Calculated properties

| Formula | Symmetry | Case | Functional | Remark | Result |
|---|---|---|---|---|---|
| C6H8CoO4 | C2/c | neutral cobalt monovacancy, at the Co-rich extreme | r2SCAN+rVV10 | - | defect formation energy without geometry optimisation 2.96 eV; net moment change -1 Bohr magnetons |
| B1 YS | - | neutral sulfur monovacancy, at the S-rich extreme | r2SCAN | - | defect formation energy without geometry optimisation 4.64 eV |
| Mg3ZnO4 | Cm | neutral zinc monovacancy, at the Zn-rich extreme | r2SCAN | - | defect formation energy without geometry optimisation 7.27 eV; net moment change 2 Bohr magnetons |
| CuPtF6 | P-1 | neutral copper monovacancy, 1a site (0, 0, 0), Cu-rich conditions | r2SCAN | - | defect formation energy without geometry optimisation 5.19 eV; net moment change 1 Bohr magnetons |
| K3InP2 | Ibam | neutral P vacancy, P-rich | r2SCAN+rVV10 | - | defect formation energy without geometry optimisation 2.67 eV; net moment change 1 Bohr magnetons |
| Pd3Ga7 | Im-3m | neutral gallium monovacancy, 12d site (0.25, 0, 0.5), Ga-rich conditions | r2SCAN | - | defect formation energy without geometry optimisation 1.42 eV; net moment change 0.0 Bohr magnetons |
| Ta5B6 | Cmmm | neutral Ta vacancy, site 2a at 0 0 0, Ta-rich | r2SCAN | - | defect formation energy without geometry optimisation 2.67 eV; net moment change 0.0 Bohr magnetons |
| tetragonal LaOF | P4/nmm | neutral lanthanum monovacancy, at the La-rich extreme | r2SCAN | - | defect formation energy without geometry optimisation 15.86 eV; net moment change 1 Bohr magnetons |
| Ba3SbBO3 | P63/mmc | neutral O vacancy, O-rich | r2SCAN+rVV10 | - | defect formation energy without geometry optimisation 6.69 eV; net moment change 0.0 Bohr magnetons |
| Ga3AlN4 | Cm | neutral aluminum monovacancy, at the Al-rich extreme | r2SCAN | - | defect formation energy without geometry optimisation 10.19 eV; net moment change 3 Bohr magnetons |
| ZrGe | Pnma | neutral Zr vacancy, Zr-rich | r2SCAN | - | defect formation energy without geometry optimisation 3.48 eV; net moment change 0.0 Bohr magnetons |
| Ba2CuO2Cl | R-3m | neutral chlorine monovacancy, at the Cl-rich extreme | r2SCAN | - | defect formation energy without geometry optimisation 4.91 eV; net moment change 1 Bohr magnetons |
| Co2MnSi | P4/mmm | neutral silicon monovacancy, at the Si-rich extreme | r2SCAN | ends as Co on Si's site beside a vacancy of Co | defect formation energy without geometry optimisation 4.24 eV; net moment change 2 Bohr magnetons |
| BaSr3Ti4O12 | I4mm | neutral Sr vacancy, site 4b at 0 0.5 0.5, Sr-rich | r2SCAN | - | defect formation energy without geometry optimisation 10.45 eV; net moment change 0.0 Bohr magnetons |
| MoCr2MnAl2 | P4mm | neutral Cr vacancy, site 1a at 0 0 0.36, Cr-rich | r2SCAN | - | defect formation energy without geometry optimisation 1.61 eV; net moment change 2.5 Bohr magnetons |
| δ-Ni2Si | - | neutral silicon monovacancy, at the Si-rich extreme | r2SCAN | - | defect formation energy without geometry optimisation 2.30 eV; net moment change 0.0 Bohr magnetons |